Calculated properties

At the revTPSS level, MoFe5Al2 in #166 (remark: the magnetic order is undecided) shows a net moment of 3.94 μB/formula unit.